Simulation summary

| Formula | Space group | Theory | Result |
|---|---|---|---|
| Y₂Cr₂Co₁₅ | R3̄m, no. 166 | DFT-r2SCAN | PDOS(E_F) of yttrium 4d orbitals per eV per atom of Y 0.41; PDOS(E_F) of chromium 3d orbitals per eV per atom of Cr 0.88; PDOS(E_F) of cobalt 3d orbitals per eV per atom of Co 0.77 |
| Ti2Co | Cmcm | DFT-r2SCAN | PDOS(E_F) of titanium 3d orbitals per eV per atom of Ti 0.84; PDOS(E_F) of cobalt 3d orbitals per eV per atom of Co 0.50 |
| Y₃Pd₁₂Ag | P4/mmm, no. 123 | DFT-r2SCAN | PDOS(E_F) of yttrium 4d orbitals per eV per atom of Y 0.36; PDOS(E_F) of palladium 4d orbitals per eV per atom of Pd 0.61; PDOS(E_F) of silver 4d orbitals per eV per atom of Ag 0.14 |
| Ba₂Pd₃As₅ | Ibam, no. 72 | DFT-r2SCAN | PDOS(E_F) of barium 5d orbitals per eV per atom of Ba 0.22; PDOS(E_F) of palladium 4d orbitals per eV per atom of Pd 0.38; PDOS(E_F) of arsenic 4s orbitals per eV per atom of As 0.062; PDOS(E_F) of arsenic 4p orbitals per eV per atom of As 0.49 |